Compound; Space group; Functional; Result
Fr2LiAmI6; No. 225; r2SCAN+rVV10; highest zero-field quadrupole resonance frequency of the I nuclei 74.3 MHz
Ba2AgTeO6; Fm-3m; r2SCAN meta-GGA; highest zero-field quadrupole resonance frequency of the O nuclei 2.80 MHz